{"compound": "orthorhombic B1 Cu2 Pd3", "space_group": "Cmmm, #65", "method": "r2SCAN meta-GGA", "magnitude of the B quadrupole coupling constant [MHz]": 0.401, "highest nuclear quadrupole resonance frequency of boron [MHz]": 0.220}
{"compound": "L10 TaIr", "system": "+1% uniaxial strain along [100]", "method": "DFT (PBEsol)", "min. optical phonon freq. at Γ (imag. as negative) [cm^-1]": 124.5}
{"compound": "orthorhombic Au1 La1 Se2", "space_group": "Pnnm, #58", "method": "DFT (PBEsol)", "heat of formation [eV/atom]": -1.22}
{"compound": "tetragonal Ca2 Ga12 Rh1", "space_group": "P4/mmm, #123", "method": "r2SCAN meta-GGA", "R(450 nm) [%]": 63, "R(550 nm) [%]": 61, "R(633 nm) [%]": 57, "R(650 nm) [%]": 56}
{"compound": "TaTe4", "space_group": "P4/mcc", "system": "+2.25% shear strain between [110] and [001]", "method": "r2SCAN meta-GGA", "mean NN distance [Å]": 2.885, "minimum distance from Ta to its nearest neighbors [Å]": 2.885, "distance from Ta to its farthest first-shell neighbor [Å]": 2.897}
{"compound": "C16H20O", "space_group": "P-1", "method": "r2SCAN+rVV10", "electron effective mass m_n* (density of states) [mₑ]": 13, "effective density of states for electrons at T = 300 K [cm^-3]": 1.2e+21, "energy separation to the next conduction band [eV]": 0.09, "effective mass of a hole (m*_h) [mₑ]": 13, "valence band DOS mass [mₑ]": 9.1, "effective density of states at the valence band edge at 300 K [cm^-3]": 6.8e+20}
{"compound": "monoclinic As1 F3 Ga1 H2 O4 Rb1", "space_group": "C2/c, #15", "method": "r2SCAN meta-GGA", "B_0 [GPa]": 30}
{"compound": "YAuSnSeS2", "space_group": "Cmcm", "method": "r2SCAN+rVV10", "energy above the ground-state hull [meV atom⁻¹]": 112, "atomisation energy per atom [eV/atom]": 4.51, "density [g/cc]": 6.11, "spin-orbit-corrected formation energy per atom [eV/atom]": -1.093}
{"compound": "monoclinic C₇H₁₂O₁₀SZn", "space_group": "Cc, #9", "method": "r2SCAN+rVV10 shifted to the HSE06 gap", "static index of refraction (electronic only)": 1.69, "ε_inf": 2.84, "n(589 nm)": 1.72, "long-wavelength birefringence": 0.227, "refractive-index anisotropy at 589 nm": 0.261, "Abbe number": 24}
{"compound": "orthorhombic Cu1 Rb1 Te3 U1", "space_group": "Cmcm, #63", "method": "r2SCAN+rVV10 shifted to the HSE06 gap", "refractive index at 589 nm for light polarized along a": 3.24, "refractive index n along [010] at λ = 589 nm": 2.66, "refractive index along the c axis at 589 nm": 4.17}
{"compound": "trigonal Cd1 S5 Zn4", "space_group": "P3m1, #156", "system": "sulfur-on-cadmium antisite defect, site 1a at 0 0 0", "method": "r2SCAN with HSE06 band edges", "remark": "further charges may be stable", "unpaired electron count at charge +2": 0.00, "unpaired electron count at charge +1": 1, "unpaired electron count at charge 0": 0.00}
{"compound": "hexagonal Ga1 Mg2 Ni1", "space_group": "P6₃/mmc, #194", "method": "r2SCAN meta-GGA", "electric field gradient V_zz at Mg [×10²¹ V/m²]": -0.33, "EFG asymmetry parameter η at the Mg site": 0.00, "magnitude of the Mg quadrupole coupling constant [MHz]": 1.58, "highest nuclear quadrupole resonance frequency of magnesium [MHz]": 0.474, "electric field gradient V_zz at Ni [×10²¹ V/m²]": -0.73, "EFG asymmetry parameter η at the Ni site": 0.00}
{"compound": "Ca2In on diamond(001)", "method": "r2SCAN with HSE06 band edges", "remark": "this method failed its lab check", "n-type SBH [eV]": 4.54, "p-type SBH [eV]": 0.76}
{"compound": "monoclinic Ba1 Cr1 K1 S4", "space_group": "P2₁/m, #11", "method": "HSE06 hybrid DFT", "calculated E_g [eV]": 0.92}
{"compound": "hexagonal Cu1 K1 Se1", "space_group": "P6₃/mmc, #194", "system": "at 300 K", "method": "r2SCAN meta-GGA", "median mean free path of heat-carrying phonons [nm]": 22, "κ-weighted median phonon speed [km/s]": 2.4, "median τ of heat-carrying phonons [ps]": 8.2}
{"compound": "trigonal Be1 Se1 Te1 Zn1", "space_group": "P3m1, #156", "method": "DFT (PBEsol)", "average high-frequency dielectric constant": 7.384, "lattice thermal conductivity (κ_xx + κ_yy + κ_zz)/3 at 300 K [W/m-K]": 20.94, "300 K lattice thermal conductivity (LTC) transverse to the c axis [W/m-K]": 22.63, "κ_L along the c axis at 300 K [W/m-K]": 17.55, "average κ_L at 300 K (isotopically pure) [W/m-K]": 23.04, "zero-frequency electronic refractive index (directional average)": 2.717}
{"compound": "tetragonal Al1 C1 Fe1 Sc2", "space_group": "P4/mmm, #123", "system": "at 9 GPa", "method": "HSE06 hybrid DFT", "calculated E_g [eV]": 0.00}
{"compound": "trigonal Fe1 Mg1 Rh2 Sc2", "space_group": "P3̄m1, #164", "method": "DFT (PBEsol)", "density [g/cc]": 6.78, "energy relative to the most stable decomposition products [meV atom⁻¹]": 187, "electronic DOS g(E_F) [per eV per atom]": 1.06}
{"compound": "(100) monoclinic Cr2 F8 Mn1 Zn1 surface", "space_group": "C2/m, #12", "system": "10.2 Å film", "method": "r2SCAN+rVV10", "remark": "not the ground state", "maximum local spin moment [μB]": 4.372}
{"compound": "rhombohedral B2 Ge1 O6 V1", "space_group": "R3̄, #148", "method": "r2SCAN+U shifted to the HSE06 gap", "energy at which direct absorption first reaches 1 per micrometre [eV]": 3.58, "calculated excess of the optical onset over the energy gap [eV]": 0.38, "energy at which direct absorption first reaches 10 per micrometre [eV]": 6.81, "α_direct at λ = 589 nm [per μm]": 0.00, "limiting efficiency of a 0.5-micrometre-thick solar cell based on the direct absorption spectrum [%]": 1.0}
{"compound": "AgAsO4", "space_group": "C2/c", "method": "HSE06 hybrid DFT", "calculated E_g [eV]": 2.79}
{"compound": "monoclinic Ag4 S1 Te1", "space_group": "C2/c, #15", "method": "r2SCAN meta-GGA", "mean Bader basin volume V_Bader of Ag [Å³]": 21.0, "mean Bader basin volume V_Bader of Te [Å³]": 30.6, "mean Bader basin volume V_Bader of S [Å³]": 21.4}
{"compound": "rhombohedral Ga2 Ru1 Sr1", "space_group": "R3̄m, #166", "method": "r2SCAN meta-GGA", "B_0 [GPa]": 75}
{"compound": "tetragonal scheelite LuNbO₄", "system": "niobium-on-lutetium antisite defect", "method": "r2SCAN with HSE06 band edges", "remark": "further charges may be stable", "(2+/+) defect level above the top of the valence band [eV]": 3.42, "(2+/+) defect level below the bottom of the conduction band [eV]": 1.93, "(+/0) defect level above the top of the valence band [eV]": 4.07}